Computed values

| Formula | Symmetry | Method | Remark | Total magnetic moment [μB per formula unit] |
|---|---|---|---|---|
| rhombohedral BS (boron monosulfide) | R3m, No. 160 | HSE06+D3 | - | 0.00 |
| ilmenite-type manganese metagermanate | R-3, No. 148 | PBEsol+SOC | - | 0.00 |
| LuSAG (Lu3Sc2Al3O12) | - | r2SCAN meta-GGA | - | 0.00 |
| orthorhombic MnCo2Ga8 | Cmmm, No. 65 | r2SCAN meta-GGA | other calculations of this phase find no net moment | 2.62 |
| rhombohedral SrReF6 | R-3, No. 148 | HSE06 hybrid DFT | other calculations of this phase find no net moment | 3.00 |
| tetragonal La3ScMo8Al16 | I4/mmm, No. 139 | r2SCAN meta-GGA | - | 0.00 |
| monoclinic TiVW4 | C2/m, No. 12 | r2SCAN meta-GGA | - | 0.61 |
| cubic VFeNiZn | F-43m, No. 216 | r2SCAN meta-GGA | - | 0.00 |
| YAuH2 | Cmcm | r2SCAN meta-GGA | - | 0.00 |
| Ta2SiO7 | C2/c | r²SCAN+rVV10 | - | 0.00 |
| GdAl2 | Fd-3m | r²SCANh | - | 7.4 |
| orthorhombic KAlSiS4 | I222, No. 23 | r²SCAN+rVV10 | - | 0.00 |
| Tl3Bi2Br9 | P-3m1 | DFT (PBE) | - | 0.00 |
| K14Co2O9 | P-3 | r2SCAN meta-GGA | another spin order may be lower | 6.0 |
| monoclinic Th3B2C3 | P2/m, No. 10 | r2SCAN meta-GGA | - | 0.00 |
| BaTiW29Al4Ge2B32 | Cmmm | r2SCAN meta-GGA | - | 0.00 |